Formula	Space group	System	Method	Remark	Result
β-Mg2Si	-	absolute temperature 600 K	r2SCAN	-	third-order anharmonic force in classically sampled thermal configurations as a percent of the harmonic force 28; percentage contribution of four-phonon processes to the scattering of heat-carrying phonons 17; 100 × κC/(κP + κC) 3
Ba8GaN2	No. 12	-	r2SCAN+rVV10	-	net magnetization 0.00 Bohr magnetons per atom
HoCr6Ge6	No. 38	-	r2SCAN	-	PDOS(EF) of holmium 5d orbitals per eV per atom of Ho 0.36; PDOS(EF) of chromium 3d orbitals per eV per atom of Cr 0.44; PDOS(EF) of germanium 4s orbitals per eV per atom of Ge 0.022; PDOS(EF) of germanium 4p orbitals per eV per atom of Ge 0.12
Mn2Au6Ga	No. 136	-	r2SCAN	-	unscreened plasma frequency 5.45 eV; Fermi-surface rms average of vF 7.61 ×10⁵ m/s; ρ0 × λ 14.2 ×10⁻¹⁶ Ω m²; ωp,min 5.10 eV; plasma frequency along the direction where it is highest 6.09 eV; ρ0λ along the best axis 12.0 ×10⁻¹⁶ Ω m²
Au6Zn5Al	C2/m	-	r2SCAN	-	elastic stiffness constant C11 178 GPa; elastic stiffness constant C12 130 GPa; elastic stiffness constant C13 102 GPa; elastic stiffness constant C22 145 GPa; elastic stiffness constant C23 131 GPa; elastic stiffness constant C33 169 GPa
HgBe3S3Te	No. 160	-	SevenNet-l3i5 (machine-learned potential)	-	volume 20.5 Å³ per atom
MnFe7B4	No. 38	-	r2SCAN	-	density 7.31 g/cm3; energy relative to the most stable decomposition products 17 meV per atom; cohesive energy (E_coh) 5.30 eV per atom; N(EF) 0.44 per eV per atom
ZnO(10-10) with a Sc overlayer	-	-	r2SCAN with HSE06 band edges	this method failed its lab check	n-type SBH -0.48 eV; p-type SBH 2.98 eV
Ag2SiSe3	No. 36	-	r2SCAN+rVV10	-	formation energy from the elements -0.29 eV per atom
La2AgAu2	No. 127	-	r2SCAN	-	N(EF) including spin-orbit coupling 0.78 per eV per atom
CaYAu2	No. 123	-	r2SCAN	-	imaginary part of the interband dielectric function at 0.5 eV 46; imaginary part of the interband dielectric function at 0.75 eV 44; imaginary part of the interband dielectric function at 1 eV 17; imaginary part of the interband dielectric function at 1.25 eV 8.4; imaginary part of the interband dielectric function at 1.5 eV 6.6; imaginary part of the interband dielectric function at 2 eV 4.4
Nd3MnBi5	P63/mcm	-	r2SCAN+rVV10	-	modulus of rigidity 18.5 GPa; E 50.2 GPa; Poisson ratio (ν) 0.36; density 9.86 g/cm3; bulk modulus under hydrostatic loading 59.5 GPa; A^U 0.72
Cu3In2Bi	Amm2	-	r2SCAN	-	lattice parameter along the a axis 4.238 Å; unit-cell parameter b 4.238 Å; cell length c 13.13 Å; density 8.859 g/cm3; average nearest-neighbor distance 2.643 Å
Si(111) with an AuCu overlayer	-	-	r2SCAN	-	interfacial energy γ 0.52 J m⁻²
CsAgMoS4	No. 3	-	r2SCAN+rVV10	-	modulus of rigidity 9 GPa; E 23 GPa
Ag3PTe4	No. 31	holes in the valence band	r2SCAN + spin-orbit coupling	The undoped crystal's own electrons and holes change the coefficient by 10 μV/K or more up to 10¹⁸ per cm³ at 300 K, up to 10¹⁹ at 600 K and up to 10²⁰ at 900 K, and the second set's often at heavier doping and lower temperature too. Those values hang on the gap, and on giving electrons and holes the same relaxation time. r2SCAN usually makes a gap too narrow. HSE06 gives these bands a gap of 0.52 eV	thermopower S with 1e+19 carriers/cm³ at 900 K 46 μV K⁻¹; thermopower S with 1e+20 carriers/cm³ at 900 K 171 μV K⁻¹; thermopower S with 1e+21 carriers/cm³ at 900 K 103 μV K⁻¹